DFT results

At the r²SCAN level, tetragonal IrZrLa$_2$P$_2$O$_2$ (space group P$\bar{4}$m2) shows a plasma energy of 2.61 eV, a root-mean-square Fermi velocity of 5.22 ×10⁵ m/s, a figure of merit ρ$_{0λ}$ of 38.6 ×10⁻¹⁶ Ω m², a minimum plasma energy ħω_p of 0.37 eV, a maximum plasma frequency of 3.18 eV and a resistivity–mean free path product along the best axis of 26.0 ×10⁻¹⁶ Ω m². At the r²SCAN level, Y2Ag2Au (space group I4/mmm) shows a plasma energy of 4.54 eV, a root-mean-square Fermi velocity of 5.65 ×10⁵ m/s, a figure of merit ρ$_{0λ}$ of 14.3 ×10⁻¹⁶ Ω m², a minimum plasma energy ħω_p of 4.20 eV, a maximum plasma frequency of 4.71 eV and a resistivity–mean free path product along the best axis of 13.2 ×10⁻¹⁶ Ω m².